Q: What does LDA give for Ti₃Rh (space group Fm3̄m) (remark: not the ground state)?
A: The unit cell volume (16 atoms) is 232.5 Å³ and the volume per atom is 14.53 Å³.

Q: What does r2SCAN give for Ba2RuInO6 (space group Fm-3m) (remark: not the ground state)?
A: The unit cell volume is 554.6 Å³ and the number of atoms in the cell is 40.

Q: What does rSCAN give for GaAlP2 (space group P-4m2)?
A: The unit cell volume (4 atoms) is 82.05 Å³ and the volume per atom is 20.51 Å³.

Q: What does PBE give for zinc-blende scandium nitride?
A: The unit cell volume (Z = 4) is 117.3 Å³.

Task: estimate the HSE06 result for HfPtZn (space group P2₁/m).
Answer: unit cell volume 103.2 Å³ and number of atoms in the cell 6

Task: estimate the PBEsol result for Fe7W (space group Im-3m).
Answer: unit cell volume 185.6 Å³ and number of atoms in the cell 16

Task: estimate the PBEsol result for Hf₄SnC₂Se (space group P6̄m2).
Answer: unit cell volume 129.9 Å³ and number of atoms in the cell 8

Q: What does PBE give for ordered Si₀.₁₂₅Ge₀.₈₇₅ (space group P4̄3m)?
A: The unit cell volume (8 atoms) is 187.8 Å³ and the volume per atom is 23.47 Å³.

Task: estimate the r2SCAN result for Ta₅MoMn₄ (space group P4/mmm).
Answer: unit cell volume 146.6 Å³ and number of atoms in the cell 10

Task: estimate the r2SCAN+D3(BJ) result for YBrCl2 (space group P1).
Answer: unit cell volume (Z = 2) 255.9 Å³

Task: estimate the PBEsol result for Ta2NbVO10 (space group Pm).
Answer: unit cell volume (Z = 1) 164.6 Å³

Q: What does PBEsol give for HfPdSi (space group Pnma)?
A: The unit cell volume is 188.8 Å³ and the number of formula units Z is 4.

Q: What does PBEsol give for AgBGe (space group P63/mmc)?
A: The unit cell volume is 88.35 Å³ and the number of atoms in the cell is 6.

Q: What does PBEsol give for Ti₆CuTe₂ (space group P6̄2m)?
A: The unit cell volume is 154.1 Å³ and the number of formula units Z is 1.

Q: What does r2SCAN+U+rVV10 give for Rb₃Ni₂MnCl₉ (space group P4/mmm)?
A: The unit cell volume (Z = 1) is 352.7 Å³ and the volume per atom is 23.51 Å³.

Q: What does r2SCAN give for TiCuSi (space group P-62m)?
A: The unit cell volume (9 atoms) is 123.0 Å³.

Task: estimate the r2SCAN+U result for KMnP₄O₁₂ (space group C2/m).
Answer: unit cell volume 1053 Å³, number of atoms in the cell 72 and volume per atom 14.63 Å³

Q: What does WC give for Hf₂ZrTiN₄ (space group I4̄m2)?
A: The unit cell volume (16 atoms) is 178.3 Å³ and the volume per atom is 11.15 Å³.

Q: What does CHGNet 0.3.0 (machine-learned potential) give for Pb₂MgMoO₆ (space group I4/m)?
A: The unit cell volume is 263.0 Å³ and the number of atoms in the cell is 20.

Q: What does MACE-MPA-0 (machine-learned potential) give for Hf₅Si₄N (space group R3̄m)?
A: The unit cell volume (hexagonal axes, 30 atoms) is 517.7 Å³.

Task: estimate the HSE06 result for Mo₂GaC (space group C2/m).
Answer: unit cell volume (Z = 2) 106.9 Å³

Q: What does PBEsol give for C15 NbCo₂?
A: The unit cell volume (Z = 8) is 292.9 Å³.

Q: What does PBEsol give for tin (space group Ia3̄)?
A: The unit cell volume (16 atoms) is 498.7 Å³ and the volume per atom is 31.17 Å³.

Q: What does r2SCAN give for ZnHgSSe (space group P3m1)?
A: The unit cell volume is 97.29 Å³ and the number of atoms in the cell is 4.

Q: What does r2SCAN+rVV10 give for rutile GeO2 (space group P42/mnm)?
A: The unit cell volume (Z = 2) is 55.50 Å³ and the volume per atom is 9.250 Å³.

Task: estimate the PBE result for In₃B₂PSb₄ (space group R3m).
Answer: unit cell volume (hexagonal axes, Z = 3) 804.5 Å³

Task: estimate the PBEsol result for HfZr₂TiS₄O₄ (space group C2).
Answer: unit cell volume 421.3 Å³ and number of atoms in the cell 24

Task: estimate the r2SCAN result for EuCoSiN (space group P4/nmm).
Answer: unit cell volume (8 atoms) 114.8 Å³

Task: estimate the r2SCAN result for Y₆Pd₂Li₃Ag (space group I4mm).
Answer: unit cell volume 571.5 Å³ and number of atoms in the cell 24

Q: What does EAM (force field) give for Co₅Pt₂Cu (space group P3m1)?
A: The unit cell volume (Z = 1) is 96.26 Å³.

Task: estimate the PET-MAD-S 1.6 (machine-learned potential) result for Cu₃Pt (space group Pm3̄m).
Answer: unit cell volume 50.05 Å³ and number of atoms in the cell 4

Task: estimate the MS0 result for K₂Na₂HfTe₄ (space group C222).
Answer: unit cell volume 755.0 Å³ and number of formula units Z 2